DFT results

Co2 Mn1 Ta1 [Fm3̄m]; r²SCAN; largest atomic moment 3.56 μB; magnetisation 1.33 T; size of the spin polarisation at Fermi level 81 %; lead of parallel spins over the best other order 115 meV per magnetic atom
Ca4 N2 Pd1 [Cmcm], P on the N site, in the growth that favours it most; r²SCAN with HSE06 band edges; formation energy with Fermi level at valence band top (charge +3) 1.78 eV; formation energy with Fermi level at valence band top (charge +2) 1.87 eV
V13Mo2 [P-1]; r²SCAN; field gradient Vzz (Mo) 2.70 ×10²¹ V/m²; field gradient's asymmetry (Mo) 0.72; quadrupole coupling size (Mo) 1.44 MHz; highest NQR line (Mo) 0.398 MHz
C8 F18 Li18 Mn4 Ni3 O24 Zn1 [P3]; HSE06; theoretical band gap 2.08 eV
Fm3̄m BaF₂(111) on a P6₃/mmc MoS₂(0001) substrate; r²SCAN+rVV10 with HSE06 band edges; valence offset (film less substrate) -3.43 eV; conduction offset (film less substrate) 3.96 eV
Hf1 Mg1 Rh4 Zn2 [P4/mmm]; PBEsol; energy of formation -0.65 eV/atom
matlockite-type CaHBr, conduction-band electrons; r²SCAN + spin-orbit coupling; Seebeck coefficient at 600 K (doping 1e+18 per cm³) -597 μV/K; Seebeck coefficient at 600 K (doping 1e+19 per cm³) -400 μV/K; Seebeck coefficient at 600 K (doping 1e+20 per cm³) -217 μV/K; Seebeck coefficient at 600 K (doping 1e+21 per cm³) -94 μV/K
Co1 Sb1 Te1 [Pmn2₁]; r²SCAN; unscreened plasma energy of free electrons 1.87 eV; least unscreened plasma energy over polarisations 1.44 eV; lowest plasmon 18.39 eV; interband onset 0.57 eV; sunlight absorbed by an opaque piece 49 %; daylight through a 10 nm film 16 %
Nb/InGaAs₂(001) metal-semiconductor junction; r²SCAN; interface energy 0.12 J/m²
pyrochlore Nd₂Ru₂O₇; r²SCAN; field gradient Vzz (Ru) -17.4 ×10²¹ V/m²; field gradient's asymmetry (Ru) 0.04; quadrupole coupling size (Ru) 194 MHz; highest NQR line (Ru) 58.1 MHz
Ti₂InN MAX phase; r²SCAN; mean energy of a set of vacancies 1.68 eV
Hf2Pd3In [P-3m1], (10-10) surface, 4.0 Å film; r²SCAN; theoretical band gap 0.00 eV
Ce1 Cl12 Cs2 Mg3 [R3̄m]; r²SCAN + spin-orbit coupling; valence spin splitting 0.00 meV; valence spin splitting coefficient α 0.00 eV Å; conduction spin splitting 0.00 meV; conduction spin splitting coefficient α 0.00 eV Å
Ba2 N1 Na3 [P3̄m1]; r²SCAN; density 2.66 g/cm³; energy above competing phases 5 meV/atom; cohesive energy 2.31 eV/atom; states at Fermi level 0.50 per eV per atom
C₁₆H₁₇NO₃ [P1̄]; r²SCAN+rVV10; energy above hull 146 meV/atom; cohesive energy 4.99 eV/atom; density 1.41 g/cm³
Ag3 P11 [Cm], Ge on the P site, site 4b at 0.33 0.28 0.27, in the growth that favours it most; r²SCAN with HSE06 band edges; formation energy with Fermi level at valence band top (charge 0) 1.06 eV; formation energy with Fermi level at valence band top (charge -1) 1.10 eV
Ca2 O4 V1 [Pbam]; r²SCAN+U; volume 11.9 Å³/atom
I-42d AgInTe2(110) on Pnma YF3(111); r²SCAN+rVV10; work of separation 0.48 J/m²; shortest distance across 2.22 Å; interface dipole 0.57 eV
Br5 Cd1 Cu1 Tl2 [Cmc2₁]; r²SCAN+rVV10; field gradient Vzz (Cu) 4.95 ×10²¹ V/m²; field gradient's asymmetry (Cu) 0.25; quadrupole coupling size (Cu) 26.3 MHz; highest NQR line (Cu) 13.3 MHz; field gradient Vzz (Cd) -2.72 ×10²¹ V/m²; field gradient's asymmetry (Cd) 0.95
Ge2 O6 Sn1 [C2/c], interstitial Be atom; r²SCAN, against HSE06's band edges; defect's deepest level, from the nearer band edge 0.92 eV
BaCrNiAs2 [I-4m2], at 12 GPa; r²SCAN; net moment 0.40 μB/atom
Ga1 In1 P2 [P4̄m2], 4 + 4 superlattice; HISS; theoretical band gap 2.17 eV; vs observed: Ga0.5In0.5P (alloy, F-43m): band gap = 1.92 eV (298 K, totally disordered alloy, near 1:1 Ga:In)
C₂₄H₂₄N₁₀O₂Pd [P1̄]; r²SCAN+rVV10; electron mass (at 23° from [110]) 0.99 m_e; electron mass (at 12° from [1−11]) 1.9 m_e; electron mass (at 14° from [10−1]) 3.4 m_e
AgGaTe2 [P-4m2], electrons; HSE06 + spin-orbit coupling; highest power factor over relaxation time (300 K) 3.8 ×10¹⁰ W/(m K² s); highest power factor over relaxation time (600 K) 13 ×10¹⁰ W/(m K² s); highest power factor over relaxation time (900 K) 28 ×10¹⁰ W/(m K² s)